Ba2Au7Al (P-4m2)
functional: r²SCAN
energy above hull: 111 meV/atom
cohesive energy: 3.69 eV/atom
states at Fermi level: 0.34 per eV per atom
unenhanced Sommerfeld coefficient: 7.9 mJ/(mol K²)
density: 11.55 g/cm³
formation energy with spin-orbit coupling: -0.528 eV/atom